Computed values

When monoclinic Al₃Ru [C2/c] is calculated with HSE06, the average DOS within approximately ±0.2 eV of the Fermi level is 0.493 states/eV per atom. We ran LDA on orthorhombic Ru₂Ir₃Cr [Amm2] and found that its average DOS within approximately ±0.2 eV of the Fermi level is 0.770 states/eV per atom. When tetragonal FeCuBaYO₅ [P4mm] is calculated with LDA (remark: not the ground state), the average DOS within approximately ±0.2 eV of the Fermi level is 0.280 states/eV per atom, the degree of spin polarisation around EF is -20.09 % and the largest local spin magnetic moment μ_spin is 3.418 μ_B. When orthorhombic OsV₅ [Cmmm] is calculated with r2SCAN, the average DOS within approximately ±0.2 eV of the Fermi level is 0.993 states/eV per atom. We ran OFR2 on hexagonal PdTiGe [P6̄m2] and found that its average DOS within approximately ±0.2 eV of the Fermi level is 0.519 states/eV per atom. We ran LDA on trigonal Ag₂Rh₃Sb [P3̄m1] (biaxially strained by +1.2% in the (0001) plane) and found that its average DOS within approximately ±0.2 eV of the Fermi level is 0.940 states/eV per atom. When orthorhombic Pt₅Ta₃ [Cmmm] is calculated with v2-sregTM, the average DOS within approximately ±0.2 eV of the Fermi level is 0.673 states/eV per atom. When rhombohedral Hf₅C₄S [R3̄m] is calculated with OFR2, the average DOS within approximately ±0.2 eV of the Fermi level is 0.419 states/eV per atom. When SnPd2Te3Se3 [P3m1] is calculated with PBEsol (remark: doubtful: it relaxed to a cell whose proportions differ from the given one's by over 8%), the average DOS within approximately ±0.2 eV of the Fermi level is 0.460 states/eV per atom. We ran LDA on tetragonal RuMoVTa [P4mm] (biaxially strained by +1.5% in the (100) plane) and found that its average DOS within approximately ±0.2 eV of the Fermi level is 0.509 states/eV per atom, its average vF is 3.630 10⁵ m/s, its strain energy is 10.26 meV/atom and its avg. in-plane stress (+ = tension) is 7.516 GPa. We ran r2SCAN on NbPt3 [Pmmn] (+1% biaxial strain in the (100) plane, other dimensions held) and found that its average DOS within approximately ±0.2 eV of the Fermi level is 0.566 states/eV per atom, its strain energy is 5.851 meV/atom and its avg. in-plane stress (+ = tension) is 5.904 GPa. We ran optB86b-vdW on orthorhombic NbTiGe [Ima2] and found that its average DOS within approximately ±0.2 eV of the Fermi level is 0.662 states/eV per atom. We ran PBEsol on monoclinic IrCe₂Ge [P2₁/m] and found that its average DOS within approximately ±0.2 eV of the Fermi level is 2.289 states/eV per atom, its degree of spin polarisation around EF is 23.75 % and its largest local spin magnetic moment μ_spin is 0.226 μ_B. When CrTiNbN3 [P3m1] is calculated with r2SCAN, the average DOS within approximately ±0.2 eV of the Fermi level is 0.343 states/eV per atom, the degree of spin polarisation around EF is -13.21 % and the largest local spin magnetic moment μ_spin is 2.583 μ_B. We ran AM05+SOC on 1T-tantalum(IV) selenide and found that its average DOS within approximately ±0.2 eV of the Fermi level is 0.549 states/eV per atom. When tetragonal PdLaGeN [P4/nmm] is calculated with PBEsol, the average DOS within approximately ±0.2 eV of the Fermi level is 0.383 states/eV per atom, the GH is 51.09 GPa, the polycrystalline Young's modulus (Hill) is 135.8 GPa, the elastic constant C11 is 156.6 GPa, the elastic constant C12 is 112.3 GPa and the elastic constant C13 is 104.3 GPa. When CdO [Fm-3m] (-2.25% biaxial strain in the (110) plane) is calculated with PBEsol, the average DOS within approximately ±0.2 eV of the Fermi level is 0.175 states/eV per atom, the average vF is 2.323 10⁵ m/s, the strain energy is 8.330 meV/atom and the avg. in-plane stress (+ = tension) is -4.631 GPa. When monoclinic VTiS₃Se [Cm] is calculated with vdW-DF-cx+SOC, the average DOS within approximately ±0.2 eV of the Fermi level is 0.545 states/eV per atom, the largest local spin magnetic moment μ_spin is 0.884 μ_B and the maximum on-site orbital magnetic moment (absolute value) is 0.016 μ_B. We ran r2SCAN on metallic silver (biaxially strained by -1.5% in the (111) plane) and found that its average DOS within approximately ±0.2 eV of the Fermi level is 0.254 states/eV per atom and its average vF is 14.83 10⁵ m/s. When cubic Zn₂AgCu [Fm3̄m] is calculated with WC, the average DOS within approximately ±0.2 eV of the Fermi level is 0.242 states/eV per atom and the average vF is 13.96 10⁵ m/s. We ran HSE06 on the (001) surface of Rh2Pt3 [I4/mmm] (9.7 Å film) and found that its average DOS within approximately ±0.2 eV of the Fermi level is 1.208 states/eV per atom. When hexagonal Al₃AgMg₃Ge₂ [P6̄2m] is calculated with revTPSS, the average DOS within approximately ±0.2 eV of the Fermi level is 0.307 states/eV per atom. We ran LDA on tetragonal Cu₂Au₄Sc₂B [I4/mmm] and found that its average DOS within approximately ±0.2 eV of the Fermi level is 0.485 states/eV per atom. When hexagonal CuLuGe [P6₃/mmc] is calculated with PBEsol, the average DOS within approximately ±0.2 eV of the Fermi level is 0.302 states/eV per atom. When trigonal Mo₃Ti₄Nb₂ [P3̄m1] is calculated with LDA, the average DOS within approximately ±0.2 eV of the Fermi level is 1.496 states/eV per atom. We ran HSE12s on A15 V3Sb [Pm-3n] and found that its average DOS within approximately ±0.2 eV of the Fermi level is 0.294 states/eV per atom. When Si4GeSn3 [P2] is calculated with LDA, the average DOS within approximately ±0.2 eV of the Fermi level is 0.034 states/eV per atom. We ran r2SCAN+rVV10 on the (100) facet of monoclinic CrMo₈W₂ [C2/m] (22.9 Å thick layer) and found that its average DOS within approximately ±0.2 eV of the Fermi level is 0.653 states/eV per atom. When monoclinic AlGa₂ [C2/m] is calculated with LDA (VWN), the average DOS within approximately ±0.2 eV of the Fermi level is 0.379 states/eV per atom and the average vF is 12.27 10⁵ m/s. We ran HSE06 on orthorhombic distrontium copper trioxide [Immm] (under uniaxial strain of +2% in the [001] direction, other dimensions fixed) and found that its average DOS within approximately ±0.2 eV of the Fermi level is 0.091 states/eV per atom, its strain energy is 3.533 meV/atom and its uniaxial stress (+ tensile, − compressive) is 3.764 GPa. When the (100) facet of monoclinic GaZnFe₄ [C2/m] (7.0 Å thick layer) is calculated with PBEsol (remark: doubtful: the cells may differ in a second way, such as a distortion that only some of them made, so their differences needn't come from the stated change), the average DOS within approximately ±0.2 eV of the Fermi level is 0.893 states/eV per atom, the degree of spin polarisation around EF is 1.87 % and the largest local spin magnetic moment μ_spin is 1.771 μ_B. We ran r2SCAN+rVV10 on tetragonal Cu₆AgPt [P4/mmm] and found that its average DOS within approximately ±0.2 eV of the Fermi level is 0.251 states/eV per atom.